Simulation summary

RhGe3BAs4 (P1) / r²SCAN / net magnetization: 0.00 μB per atom
AuNaTe (No. 11) / r²SCAN / net magnetization: 0.00 μB per atom
FeKLa2O4 (No. 164) / r²SCAN (remark: the magnetic order is undecided) / net magnetization: 0.38 μB per atom
Bi3Br2LiO4 (No. 38) / r²SCAN / net magnetization: 0.00 μB per atom
N4Sr2Zn2Zr (No. 166) / r²SCAN / net magnetization: 0.00 μB per atom
C2TcU (No. 62) / r²SCAN / net magnetization: 0.27 μB per atom
potassium bismuth tungstate (No. 5) / r²SCAN / net magnetization: 0.00 μB per atom
rhombohedral BiAlO3 (R3c) / HSE06 / net magnetization: 0.00 μB per atom
ordered LiIn0.5Al0.5Te2 (No. 82) / HSEsol / net magnetization: 0.00 μB per atom
Al2CaP2 (No. 166) / r²SCAN / net magnetization: 0.00 μB per atom
Na2SnCl6 (R3) / r²SCAN / net magnetization: 0.00 μB per atom
KIrAs (P4/nmm) / optB86b-vdW / net magnetization: 0.00 μB per atom
D022 Pd3Ta (No. 139) / r²SCAN / net magnetization: 0.00 μB per atom
Au3IrLa2Lu2 (No. 6) / r²SCAN / net magnetization: 0.00 μB per atom
NaNb3Se6 (No. 182) / r²SCAN+rVV10 / net magnetization: 0.00 μB per atom
B2Li7 (No. 59) / r²SCAN / net magnetization: 0.00 μB per atom